Simulation summary

We ran r2SCAN on Ba2SrIn2As4 (C2/m) and found that its conventional cell volume is 547.4 Å³ and its number of atoms in the cell is 18.
We ran Stillinger-Weber (force field) on Cd2ZnSSe2 (Cmc21) and found that its unit cell volume (Z = 4) is 598.6 Å³.
When RbCsAgAu3P2 (Cm) is calculated with TM, the volume of the conventional unit cell (Z = 2) is 496.3 Å³.
We ran PET-OMat-S (machine-learned potential) on ZrFe4Si2 (P42/mnm) and found that its unit cell volume is 176.6 Å³, its number of formula units Z is 2 and its volume per atom is 12.61 Å³.
When Zr3TiC2Ge2 (P3m1) is calculated with PET-MAD-S 1.6 (machine-learned potential), the unit cell volume is 125.9 Å³, the number of atoms in the cell is 8 and the volume per atom is 15.74 Å³.
When RhGa3 (Pm-3m) is calculated with optB88-vdW, the cell volume V (4 atoms) is 61.97 Å³.
We ran PBEsol on CaScS2 (P63/mmc) and found that its volume of the conventional unit cell (Z = 2) is 154.8 Å³ and its volume per atom is 19.35 Å³.
When CsNi2Si2 (I4/mmm) is calculated with PBE, the unit cell volume is 226.7 Å³ and the number of formula units Z is 2.
When AgZnTe2 (Cm) is calculated with PBEsol, the volume of the unit cell (Z = 2) is 230.2 Å³.
When GaAl2BAs4 (Pmm2) is calculated with PBEsol, the unit cell volume (8 atoms) is 162.0 Å³.
When Ag5Si2 (P-1) is calculated with PBEsol, the unit-cell volume is 112.5 Å³ and the number of formula units Z is 1.
We ran r2SCAN0 on Cr2O3 (R-3c) and found that its volume of the conventional unit cell (hexagonal axes, Z = 6) is 286.5 Å³ and its volume per atom is 9.550 Å³.
When NaMoC3 (Pm-3m) is calculated with PET-MAD-S 1.6 (machine-learned potential), the cell volume V is 67.24 Å³ and the number of formula units Z is 1.
When Ru2O5 (C2/m) is calculated with HSE06, the unit cell volume (Z = 2) is 172.3 Å³.
We ran HSE06+D3 on TeAsI (P3m1) and found that its volume of the conventional unit cell is 94.87 Å³, its number of atoms in the cell is 3 and its volume per atom is 31.62 Å³.
We ran r2SCAN on Li4CaLaInTe2 (P4/nmm) and found that its conventional cell volume (18 atoms) is 491.8 Å³ and its volume per atom is 27.32 Å³.
When Si4NbC3N2 (R-3m) is calculated with SevenNet-0 (machine-learned potential), the cell volume (hexagonal axes) is 272.4 Å³ and the number of formula units Z is 3.
When 1T-Gd2CCl2 is calculated with r2SCAN+rVV10, the unit-cell volume is 112.2 Å³ and the number of atoms in the cell is 5.
When Ru4Ta5O18 (P42/mnm) is calculated with r2SCAN, the conventional cell volume is 607.0 Å³ and the number of formula units Z is 2.
We ran SOGGA on MoCoP (P-62m) and found that its unit cell volume is 105.4 Å³, its number of atoms in the cell is 9 and its volume per atom is 11.71 Å³.
We ran PBEsol on La3FeRu2Co6 (C2/m) (remark: doubtful: it relaxed to a cell whose proportions differ from the given one's by over 8%) and found that its cell volume V (Z = 2) is 424.7 Å³ and its volume per atom is 17.69 Å³.
When Ba2YNbO6 (Fm-3m) is calculated with PBEsol, the unit cell volume is 597.6 Å³ and the number of formula units Z is 4.
We ran r2SCAN on YPtAl (P-62m) and found that its unit cell volume is 176.9 Å³, its number of atoms in the cell is 9 and its volume per atom is 19.66 Å³.
When Ba5Ir2O10 (C2221) is calculated with r2SCAN, the unit-cell volume is 1109 Å³ and the number of formula units Z is 4.